Computed values

## MoFe6Al5 (Cmmm, no. 65)
r²SCAN results
volume per atom: 12 Å³ per atom

## Pb2BrCl3 (C2/m, no. 12)
r2SCAN+rVV10 results
volume per atom: 32 Å³ per atom

## DyPt2Si (Pnma, no. 62)
r²SCAN results
volume per atom: 17 Å³ per atom

## Ba4BiSbN (I4mm)
r2SCAN+rVV10 results
volume per atom: 37 Å³ per atom